DFT results

Crystal	Space group	Method	Result
MgAg2GeO4	#82	r²SCAN	nearest-neighbour Ge–O distance 1.76 angstrom; nearest-neighbour Mg–O distance 1.95 angstrom; nearest-neighbour Ag–O distance 2.37 angstrom
SnInS3	#162	r²SCAN+rVV10	nearest-neighbour Sn–S distance 2.42 angstrom; nearest-neighbour In–S distance 2.68 angstrom
PuSrLi2Cl8	#10	r²SCAN+rVV10	nearest-neighbour Li–Cl distance 2.37 angstrom; nearest-neighbour Pu–Cl distance 2.54 angstrom; nearest-neighbour Sr–Cl distance 2.80 angstrom
Zn6Au6Ca	#71	r²SCAN	first-neighbor distance r(Zn–Zn) 2.60 angstrom; nearest-neighbour Au–Zn distance 2.67 angstrom; nearest-neighbour Ca–Au distance 3.02 angstrom
Cu2TlRbBr4	#23	r²SCAN+rVV10	nearest-neighbour Cu–Br distance 2.26 angstrom; nearest-neighbour Tl–Br distance 3.30 angstrom; nearest-neighbour Rb–Br distance 3.36 angstrom
La5Co3	P-1	r²SCAN	first-neighbor distance r(Co–Co) 2.27 angstrom; nearest-neighbour La–Co distance 2.39 angstrom
In4Pt3RhSr2	#115	r²SCAN	nearest-neighbour Pt–In distance 2.66 angstrom; nearest-neighbour Rh–In distance 2.66 angstrom; nearest-neighbour Sr–In distance 3.46 angstrom
WTa11	#65	r²SCAN	nearest-neighbour Ta–W distance 2.81 angstrom; first-neighbor distance r(Ta–Ta) 2.83 angstrom
RhTa3	#223	r²SCAN	first-neighbor distance r(Ta–Ta) 2.57 angstrom; nearest-neighbour Ta–Rh distance 2.87 angstrom
La3BC3	Cmcm	r²SCAN	nearest-neighbour B–C distance 1.45 angstrom; nearest-neighbour La–C distance 2.49 angstrom
Sn6NiHo2	#65	r²SCAN	nearest-neighbour Ni–Sn distance 2.67 angstrom; first-neighbor distance r(Sn–Sn) 2.93 angstrom; nearest-neighbour Ho–Sn distance 3.15 angstrom
Ag5Cl7	P-1	r²SCAN+rVV10	nearest-neighbour Ag–Cl distance 2.48 angstrom
Cd3Tl5Cl12	#189	r²SCAN+rVV10	nearest-neighbour Cd–Cl distance 2.63 angstrom; nearest-neighbour Tl–Cl distance 3.09 angstrom
Cr3W2V	#123	r²SCAN	nearest-neighbour V–Cr distance 2.57 angstrom; nearest-neighbour W–Cr distance 2.59 angstrom
In4PtPd3Sr2	#115	r²SCAN	nearest-neighbour Pd–In distance 2.64 angstrom; nearest-neighbour Pt–In distance 2.69 angstrom; nearest-neighbour Sr–Pd distance 3.40 angstrom
RhNi3S6	#146	r²SCAN	nearest-neighbour Ni–S distance 2.28 angstrom; nearest-neighbour Rh–S distance 2.33 angstrom
SnLa3O2	#139	r²SCAN	nearest-neighbour La–O distance 2.41 angstrom; nearest-neighbour La–Sn distance 3.41 angstrom
Ti2VSn	Ama2	r²SCAN	first-neighbor distance r(Ti–Ti) 2.54 angstrom; nearest-neighbour Ti–V distance 2.55 angstrom; nearest-neighbour Ti–Sn distance 2.87 angstrom
TmCaRbBr6	#163	r²SCAN+rVV10	nearest-neighbour Tm–Br distance 2.76 angstrom; nearest-neighbour Ca–Br distance 2.88 angstrom; nearest-neighbour Rb–Br distance 3.37 angstrom
scandium tellurate	#150	r²SCAN	nearest-neighbour Te–O distance 1.91 angstrom; nearest-neighbour Sc–O distance 2.06 angstrom
C16H12F6N2O2Pd	P-1	r²SCAN+rVV10	nearest-neighbour H–C distance 1.08 angstrom; nearest-neighbour C–O distance 1.28 angstrom; nearest-neighbour N–C distance 1.34 angstrom; nearest-neighbour C–F distance 1.35 angstrom; first-neighbor distance r(C–C) 1.38 angstrom; nearest-neighbour Pd–O distance 1.98 angstrom
NpKRb2Cl6	#14	r²SCAN+U	nearest-neighbour Np–Cl distance 2.75 angstrom; nearest-neighbour K–Cl distance 3.07 angstrom; nearest-neighbour Rb–Cl distance 3.29 angstrom
Pt4PdBa2As3	#115	r²SCAN	nearest-neighbour Pt–As distance 2.49 angstrom; nearest-neighbour Pd–Pt distance 2.63 angstrom; nearest-neighbour Ba–Pd distance 3.34 angstrom
La3Ni2Al7	R-3m	r²SCAN	nearest-neighbour Ni–Al distance 2.46 angstrom; first-neighbor distance r(Al–Al) 2.76 angstrom; nearest-neighbour La–Ni distance 3.23 angstrom; nearest-neighbour La–Al distance 3.27 angstrom